Compound; Symmetry; Case; Theory; Remark; Result
C12H8Cl2CoN4S2; P-1; -; r2SCAN+rVV10; -; "slope of Eg versus pressure -84.1 meV/GPa; computed dE_g/d ln V 1.15 eV; computed V(∂Eg^dir/∂V) 1.03 eV; slope of ln(magnetic moment) vs. ln(volume) 0.05; bulk modulus B 13.7 GPa"
BiSb3Ge2O10; P1; -; MACE-MPA-0+D3(BJ) (machine-learned potential); -; cell volume per atom 14.8 Å^3/atom
monoclinic Ag5AuF4; Cm; -; DFT-r2SCAN; -; "Ag-projected ⟨ωph⟩ 109 cm^-1; Au-projected ⟨ωph⟩ 86 cm^-1; F-projected ⟨ωph⟩ 228 cm^-1"
rhombohedral BiGeTe3; R-3; temperature: 600, bands: hse06, carriers: holes, doping: 19; phonons at Γ and the response to a field (r2SCAN+rVV10); -; "static permittivity entered in the AMSET transport calculation 27.8; effective polar optical phonon energy ħω_po 15 meV"
monoclinic AlGaV3; C2/m; -; DFT-r2SCAN; -; "zz component of the Ga electric-field-gradient tensor in its principal axis system 5.97 ×10²¹ V/m²; asymmetry parameter η of the Ga EFG tensor 0.64; abs(CQ) for Ga 24.7 MHz; highest NQR transition frequency for Ga 13.2 MHz; zz component of the Al electric-field-gradient tensor in its principal axis system -1.86 ×10²¹ V/m²; asymmetry parameter η of the Al EFG tensor 0.02"
tetragonal AgF6U; P4_2/mcm; -; r2SCAN+U; -; "computed Eg^dir 2.44 eV; computed fundamental gap including spin–orbit effects 2.15 eV"
cubic RhRuScSi; F-43m; -; DFT-r2SCAN; -; "L* (CIELAB colour) 75; colour parameter a* 0.00; b* coordinate in CIELAB colour space 11; C*ab 11"
rhombohedral Bi2MnNaO6; R3; -; DFT-HSE06; -; "magnitude of the largest Mn magnetic moment within atomic spheres 2.61 μ_B; magnitude of the largest O magnetic moment within atomic spheres 0.20 μ_B; magnitude of the largest Bi magnetic moment within atomic spheres 0.10 μ_B"
trigonal AcAs2Li3; P-3m1; -; DFT-PBEsol; without LO-TO splitting; highest-frequency Γ mode without LO–TO splitting 397 cm^-1
tetragonal ordered Ba0.5Sr0.5MoO4; I-4m2; -; r2SCAN shifted to the HSE06 gap; -; "long-wavelength refractive index 1.85; ion-clamped dielectric constant 3.44; n at 589 nm 1.89; double refraction at long wavelengths 0.098; Δn at 589 nm 0.105; Abbe number (νd) 33"
tetragonal strontium peroxide; I4/mmm; pair of O_Sr and Sr_O antisite defects, charge: 0; DFT-r2SCAN; ends as another defect, in which an exchanged atom lies far from the site that it was given; defect formation energy E_form of a closely spaced antisite pair 6.96 eV
BaMg2Ir2; I4/mmm; -; DFT-r2SCAN; -; "Im ε_inter at ħω = 0.5 eV 40; Im ε_inter at ħω = 0.75 eV 35; Im ε_inter at ħω = 1 eV 27; Im ε_inter at ħω = 1.25 eV 19; Im ε_inter at ħω = 1.5 eV 17; Im ε_inter at ħω = 2 eV 24"
tetragonal Si10TiW4; I4/mmm; -; DFT-r2SCAN; -; "elastic modulus c11 387 GPa; elastic modulus c12 133 GPa; elastic modulus c13 97.3 GPa; elastic modulus c33 496 GPa; elastic modulus c44 217 GPa; elastic modulus c66 207 GPa"
hexagonal Al3CaZn2; P6/mmm; -; DFT-r2SCAN; -; "zz component of the Ca electric-field-gradient tensor in its principal axis system 0.71 ×10²¹ V/m²; asymmetry parameter η of the Ca EFG tensor 0.00; abs(CQ) for Ca 0.702 MHz; highest NQR transition frequency for Ca 0.150 MHz; zz component of the Zn electric-field-gradient tensor in its principal axis system -4.12 ×10²¹ V/m²; asymmetry parameter η of the Zn EFG tensor 0.00"
monoclinic CdCeNa2O4; P2/m; -; DFT-r2SCAN; -; "√⟨u²⟩ per Cartesian component for Na at 298 K 0.118 angstrom; √⟨u²⟩ per Cartesian component for Ce at 298 K 0.072 angstrom; √⟨u²⟩ per Cartesian component for Cd at 298 K 0.088 angstrom; √⟨u²⟩ per Cartesian component for O at 298 K 0.091 angstrom"
Ti0.5Re0.5; P63/mmc; random alloy; DFT-r2SCAN; The cell didn't keep the structure that is given, since the atoms of one kind of site moved 0.41 Å together, its atoms lie 0.37 Å (rms) from their sites and it was strained by 11%, so its values are those of a distorted form; "E_mix -342.2 meV atom⁻¹; interaction parameter of mixing Ω_mix -1.369 eV per shared site; crystal density 12.75 g/cm^3; excess volume relative to Vegard's law -2.6 %"
MgSO4·H2O; C2/c; -; DFT-r2SCAN; -; "electron effective mass along a direction 7° from [100] 0.48 m_0; electron mass parallel to the b-axis 0.53 m_0; me* at 7° from the ab-plane normal 0.54 m_0"
cubic ErPt3; Pm-3m; -; DFT-r2SCAN; -; "real relative permittivity (n² − k²) at 633 nm 17; imaginary part of the relative permittivity at 633 nm 15"
BrF5; Cmc21; -; r2SCAN+rVV10; -; "zz component of the Br electric-field-gradient tensor in its principal axis system -26.6 ×10²¹ V/m²; asymmetry parameter η of the Br EFG tensor 0.10; abs(CQ) for Br 199 MHz; highest NQR transition frequency for Br 99.6 MHz"
tetragonal AgNiTe; P4/nmm; -; DFT-r2SCAN; -; "real relative permittivity (n² − k²) at 633 nm 8.6; imaginary part of the relative permittivity at 633 nm 7.3"
tetragonal Co3Cr2; I4/mmm; at 10 GPa; DFT-PBEsol; -; N(E) within ~0.2 eV of EF 1.129 states/eV per atom
CaAlF6; Fm-3m; -; DFT-r2SCAN; -; cell volume per atom 16.4 Å^3/atom
hexagonal Ga3Mg3Pd2Rh; P-62m; -; DFT-r2SCAN; -; "L* (CIELAB colour) 82; colour parameter a* 0.00; b* coordinate in CIELAB colour space 9; C*ab 9"
cubic lanthanum hexaboride; Pm-3m; -; revTPSS; -; computed band gap Eg 0.00 eV